First-principles data

## BaI$_{2}$ (#189)
r2SCAN results
lowest optical phonon at the zone centre (negative if imaginary): 31.50 cm⁻¹
mean electronic relative permittivity: 4.050
long-wavelength refractive index (mean over directions): 2.013
birefringence (extraordinary less ordinary index): -0.029